Formula, Symmetry, measured, Functional, Result
Co3Mo8N12, P-31m, -, r2SCAN, mass density 8.07 g/cm³; energy above the convex hull of competing phases 0 meV per atom; cohesive energy per atom 5.54 eV per atom; density of states at the Fermi level 0.09 per eV per atom
Mn2RhIr6, C2/m, -, r2SCAN, "3d orbital population per Mn atom (occupied states) 5.6; manganese 3d band centre (filled states only, Fermi level at zero) -2.95 eV; 4d orbital population per Rh atom (occupied states) 8.2; rhodium 4d band centre (filled states only, Fermi level at zero) -3.09 eV; 5d orbital population per Ir atom (occupied states) 7.9; iridium 5d band centre (filled states only, Fermi level at zero) -3.68 eV"
tremolite (Ca2Mg5Si8O22(OH)2), -, "static permittivity = 8 (tremolite, 298 K)", HSEsol, static dielectric constant κ 6.5
SrPtGa3, I4mm, -, r2SCAN, interband imaginary permittivity ε″ at 3 eV 6.0; interband imaginary permittivity ε″ at 5 eV 5.7